First-principles data

compound  symmetry  method  result
MoTiGe2Si2  #22  PET-OMAD-S (machine-learned potential)  volume of the unit cell (24 atoms) 342.8 Å³
Tl3K2CsI6  #8  DFT (PBEsol)  volume of the unit cell (Z = 2) 1058 Å³
ordered In0.25Ga0.75P0.5As0.5  #156  HSE06 hybrid DFT  volume of the unit cell 183.7 Å³; number of atoms in the cell 8
RhPdTe3  #186  r²SCAN+rVV10  volume of the unit cell 227.6 Å³; number of atoms in the cell 10; volume per atom 22.76 Å³
HgCdTe2  #156  LAK  volume of the unit cell 151.3 Å³; number of formula units Z 1
MgKBr2Cl  #11  r²SCAN+rVV10  volume of the unit cell 281.0 Å³; number of formula units Z 2; volume per atom 28.10 Å³
Co2WNbTa2  #42  r2SCAN meta-GGA  volume of the unit cell (24 atoms) 359.2 Å³; volume per atom 14.97 Å³
calcium disulphide  #140  DFT-LDA  volume of the unit cell 233.9 Å³; number of formula units Z 4; volume per atom 19.49 Å³
TaGaSrO5  #15  MACE-MPA-0+D3(BJ) (machine-learned potential)  volume of the unit cell 443.4 Å³; number of formula units Z 4
silver hexachloroplatinate(IV)  #162  DFT (PBE)  volume of the unit cell 206.9 Å³; number of formula units Z 1; volume per atom 22.99 Å³
Ni4Y2MgSi3  #115  DFT (PBEsol)  volume of the unit cell 151.3 Å³; number of atoms in the cell 10
LaBa3Sb3  #161  r²SCAN+rVV10  volume of the unit cell (hexagonal axes, Z = 6) 1617 Å³
Pb2Se3  #167  r²SCAN+rVV10  volume of the unit cell (hexagonal axes, Z = 6) 913.4 Å³; volume per atom 30.45 Å³
C7H2Cl3N  P21/c  r²SCAN+rVV10  volume of the unit cell (52 atoms) 774.3 Å³; volume per atom 14.89 Å³
SnAuPdSb  #156  DFT (PBEsol)  volume of the unit cell (4 atoms) 85.26 Å³
GePbCSn  #25  DFT (PBEsol)  volume of the unit cell (4 atoms) 92.19 Å³
Au2MgF8  #12  rVV10  volume of the unit cell 309.8 Å³; number of formula units Z 2
A15 RhCr3  -  r²SCAN+SOC  volume of the unit cell (Z = 2) 96.89 Å³
PtSnTe4  #2  DFT-LDA  volume of the unit cell 162.2 Å³; number of formula units Z 1; volume per atom 27.03 Å³
BiPdBa  #194  r²SCAN+rVV10  volume of the unit cell 187.2 Å³; number of formula units Z 2; volume per atom 31.20 Å³
WMg2CuO6  #14  r²SCAN+U  volume of the unit cell (Z = 2) 211.4 Å³; volume per atom 10.57 Å³
RhTa  #129  DFT (PBEsol)  volume of the unit cell (4 atoms) 63.00 Å³; volume per atom 15.75 Å³
Al4S2Se3Te  #6  r²SCAN+D3(BJ)  volume of the unit cell 224.0 Å³; number of formula units Z 1
Ba2LaCu3O7  Pmmm  PET-OMAD-S (machine-learned potential)  volume of the unit cell 176.3 Å³; number of formula units Z 1; volume per atom 13.56 Å³